Simulation summary

Formula & Symmetry & Case & Method & Remark & Result \\
\hline
GaNi₉Cr₂ & P4/mmm & - & DFT-r2SCAN & - & width of the photon-energy range with hyperbolic dispersion 0.00 eV; average imaginary part of the interband relative permittivity (800–2500 nm) 58 \\
TlCeCdBr6 & P-31c & - & r2SCAN+U & - & depth of the opposite-spin VBM below the overall VBM 0.81 eV; energy separation between the spin-up and spin-down conduction band minima 0.54 eV \\
RhFe₂Sr₃O₉ & P4/mmm & - & DFT-r2SCAN & - & mean-field estimate of the ordering temperature 885 K; Curie-Weiss temperature θ_CW 885 K; magnon bandwidth W 225 meV \\
HgNa₂O₂ & I4/mmm & Hgᵢ, in the growth that favours it most & r2SCAN with HSE06 band edges & further charges may be stable & formation energy at the VBM for charge state 0 2.74 eV \\
La2Cr2Si2N & C2/m & - & DFT-r2SCAN & - & number of electrons in occupied 5d states per La atom 2.0; band center ε_5d − E_F of occupied La states -2.38 eV; number of electrons in occupied 4f states per La atom 0.2; band center ε_4f − E_F of occupied La states -1.87 eV; number of electrons in occupied 3d states per Cr atom 4.9; band center ε_3d − E_F of occupied Cr states -1.99 eV \\
Mg5PdPt4 & P4/mmm & - & DFT-r2SCAN & - & ρλ product along the least favorable axis 13.9 ×10⁻¹⁶ Ω m² \\
Mo₂LaSrO₈ & I4̄ & at 600 K & r2SCAN+U & - & lattice heat conductivity 1.8 W m⁻¹ K⁻¹; isotopically pure lattice thermal conductivity 1.8 W m⁻¹ K⁻¹; lattice thermal conductivity at a grain size of 100 nm 1.6 W m⁻¹ K⁻¹; phonon thermal diffusivity 0.68 mm²/s; C_V per unit volume 2.66 MJ/(m³ K); heat-capacity-weighted anharmonic phonon linewidth as a percentage of frequency 5.0 \\
UGaTlCl₆ & P3̄1c & - & r2SCAN+U & - & calculated band gap 1.49 eV \\
TiPt4Se10 & P-3m1 & - & r2SCAN+D3(BJ) & - & electronic density of states near the Fermi level (within about 0.4 eV) 0.220 states/eV per atom \\
SrIn2O4 & Pnma & Li on Sr's site & r2SCAN with HSE06 band edges & - & (+/-) thermodynamic transition level above the valence band edge 0.96 eV; (+/-) thermodynamic transition level below the conduction band edge 2.51 eV \\
Ba2Zn & I4/mmm & (107) surface & r2SCAN+rVV10 & - & surface energy 0.47 J/m^2 \\
Al₂HfF₈ & C2/m & +2% biaxial strain in the (010) plane & SevenNet-0 (machine-learned potential) & - & volume per atom 14.2 A^3/atom \\
indium fluoride & Cmcm & - & DFT-r2SCAN & - & number of electrons in occupied 5s states per In atom 0.4; centre of gravity of the occupied In 5s states with respect to the top of the valence band -3.91 eV; number of electrons in occupied 5p states per In atom 0.5; centre of gravity of the occupied In 5p states with respect to the top of the valence band -2.03 eV; number of electrons in occupied 2p states per F atom 5.6; centre of gravity of the occupied F 2p states with respect to the top of the valence band -0.98 eV \\
Np₃CdRb₄O₁₂ & Im3̄m & - & r2SCAN+U & - & electric field gradient (EFG) V_zz at rubidium nuclei 1.40 ×10²¹ V/m²; electric field gradient asymmetry η at the rubidium nucleus 0.00; Rb quadrupolar coupling constant C_Q (absolute value) 4.52 MHz; highest Rb NQR frequency 2.26 MHz; electric field gradient (EFG) V_zz at cadmium nuclei 0.00 ×10²¹ V/m² \\
Sr₂SiTe₂S₂ & P2₁/m & (101̄) face, top layer Sr, then Te & r2SCAN+rVV10 & - & surface energy 0.34 J/m^2 \\
SnTa₃ & Pm3̄n & Co_Sn, 12.5% Co & DFT-HSE06 & - & electronic density of states near the Fermi level (within about 0.4 eV) 0.788 states/eV per atom \\
SnU₂Tl₂Se₆ & C2/m & - & r2SCAN+rVV10 & - & mean atoms-in-molecules (AIM) charge on Tl 0.58 e; mean atoms-in-molecules (AIM) charge on U 1.93 e; mean atoms-in-molecules (AIM) charge on Sn 0.95 e; mean atoms-in-molecules (AIM) charge on Se -1.00 e \\
AsSCl & P3m1 & - & rev-vdW-DF2 & - & lowest ω_opt(Γ) (< 0 if imaginary) 105.5 cm^-1; isotropic average of the lattice thermal conductivity tensor at 300 K 2.753 W m⁻¹ K⁻¹; phonon thermal conductivity κ_ph in the plane normal to c at 300 K 3.509 W m⁻¹ K⁻¹; lattice thermal conductivity (κ_xx + κ_yy + κ_zz)/3 at 300 K with one isotope per element 2.764 W m⁻¹ K⁻¹ \\
PdRh₃ & P4/mmm & (203) face & DFT-r2SCAN & - & surface energy 2.18 J/m^2 \\
Ti₃CaSr₂O₉ & Fmm2 & - & DFT-r2SCAN & - & number of electrons in occupied 3d states per Ti atom 2.0; centre of gravity of the occupied Ti 3d states with respect to the top of the valence band -3.27 eV; number of electrons in occupied 2p states per O atom 5.1; centre of gravity of the occupied O 2p states with respect to the top of the valence band -2.19 eV \\
Ca₂TiO₉P₂ & Cc & - & DFT-HSE06 & - & calculated smallest valence-to-conduction band separation at the same k-point 4.62 eV; calculated E_g (with SOC) 4.62 eV \\
BeBa₂Sb₂ & Ibam & - & r2SCAN+rVV10 & - & density ρ 5.18 g/cm^3; formation energy ΔE_cp relative to the most competing phases 20 meV atom⁻¹; E_coh per atom 3.73 eV/atom \\
CaCu2Ga5 & Immm & - & DFT-r2SCAN & - & plasma frequency 5.66 eV; root-mean-square Fermi velocity 9.19 ×10⁵ m/s; electrical resistivity times electron MFP 14.7 ×10⁻¹⁶ Ω m²; lowest Drude plasma frequency 4.89 eV; maximum plasma frequency 6.66 eV; resistivity scaling figure of merit ρλ for the best axis 10.9 ×10⁻¹⁶ Ω m² \\
ZnY₂Si₃ & Imm2 & - & DFT-r2SCAN & - & plasma frequency 2.78 eV; root-mean-square Fermi velocity 5.66 ×10⁵ m/s; electrical resistivity times electron MFP 38.7 ×10⁻¹⁶ Ω m²; lowest Drude plasma frequency 2.48 eV; maximum plasma frequency 3.14 eV; resistivity scaling figure of merit ρλ for the best axis 33.8 ×10⁻¹⁶ Ω m² \\